Simulation summary

crystal & symmetry & case & functional & remark & result \\
\hline
Ta-Cr compound Ta$_7$Cr & I4/mmm & - & MACE-MPA-0 (machine-learned potential) & - & Voigt–Reuss–Hill shear modulus 45.96 GPa; polycrystalline Young's modulus (Hill) 128.6 GPa; elastic tensor component C$_{11}$ 282.0 GPa; elastic tensor component C$_{12}$ 187.9 GPa; elastic tensor component C$_{13}$ 172.4 GPa; elastic tensor component C$_{33}$ 282.8 GPa \\
Sc-Ir-Pd-Ga compound Sc$_2$IrPdGa$_4$ & Amm2 & - & r²SCAN & - & PDOS(E$_F$) of scandium 3d orbitals per eV per atom of Sc 0.83; PDOS(E$_F$) of iridium 5d orbitals per eV per atom of Ir 0.47; PDOS(E$_F$) of palladium 4d orbitals per eV per atom of Pd 0.18; PDOS(E$_F$) of gallium 4s orbitals per eV per atom of Ga 0.033; PDOS(E$_F$) of gallium 4p orbitals per eV per atom of Ga 0.32 \\
lanthanum copper oxide La$_2$Cu$_2$O$_5$ & Pbam & (0 1 0)-oriented surface & r²SCAN & on (010), next to Cu, La and O & r2SCAN activation energy for dissociation of adsorbed H$_2$ 0.81 eV; r2SCAN E$_{act}$ for surface dissociation of H$_2$ (gas-phase initial state) 0.71 eV; TS energy for H$_2$ bond scission calculated with the r2SCAN meta-GGA 0.71 eV \\
rubidium beryllium arsenide RbBe$_4$As$_3$ & P4/mmm & - & r2SCAN+SOC & doubtful: it includes the strain energy of another functional's geometry & E$_f$ -0.4 eV per atom \\
NiPt3Si4 & Pmn21 & (101) surface, no spin & r²SCAN & - & specific surface energy 1.4 J/m^2 \\
MnFe3PtNi3 & P4mm & (110) surface, 7.3 Å film & HSE & - & net magnetic moment μ 2.1 μB per atom \\
yttrium scandium oxide YScO$_3$ & P6$_3$cm & magnesium on the scandium site & r2SCAN with HSE06 band edges & - & FWHM at 300 K of the luminescence from electron capture by a centre of charge 0 0.68 eV \\
AsMgP & C222 & 2 + 2 superlattice & SG4 & doubtful & total (electronic + ionic) dielectric constant 15 \\
Mn-Co-Rh compound Mn$_6$CoRh & P4/mmm & - & r²SCAN & - & absorption cross section per particle volume (C$_{abs}$/V) for a small sphere immersed in water, 400 to 700 nm 12 μm²/μm³; absorption cross section per particle volume (C$_{abs}$/V) for a small sphere immersed in water, 700 to 1350 nm 2.6 μm²/μm³ \\
NaO$_4$ScSi & Pnma & - & r²SCAN & - & electron effective mass m* 1.80 m_e \\
ordered CuGaTe$_{0.5}$S$_{1.5}$ & C2 & fluorine on the tellurium site, in the growth that favours it most & r2SCAN with HSE06 band edges & - & formation energy with the Fermi level at midgap 1.39 eV \\
Rh-Pd-Zn compound Rh$_2$PdZn$_3$ & P4/mmm & +1% biaxial strain in the (100) plane, other dimensions held & PET-OMat-S (machine-learned potential) & - & frequency of the lowest Γ-point optical mode (negative values denote imaginary frequencies) 93.68 cm⁻¹ \\
Ir2NiSi & I4/mcm & (110) surface, ending in 2 Ni over Ir & r²SCAN & - & work function Φ 4.6 eV \\
Rh-Pt-Sn compound Rh$_3$PtSn & P$\bar{1}$ & - & r²SCAN & - & EFG tensor eigenvalue V$_{zz}$ for Sn 6.80 ×10²¹ V/m²; EFG asymmetry parameter η at the Sn site 0.99 \\
X1-Lu$_2$O$_5$Si & - & zirconium on the lutetium site, site 4e at 0.36 0.14 0.01 & r2SCAN with HSE06 band edges & - & PL band width W(300 K) for hole capture by the 0 state 0.70 eV \\
ScFeRhIr & F-43m & - & r2SCAN + SOC & - & orbital magnetic moment of iron with spins along the a axis 0.075 μ_B; orbital magnetic moment of rhodium with spins along the a axis 0.034 μ_B; orbital magnetic moment of iridium with spins along the a axis 0.088 μ_B \\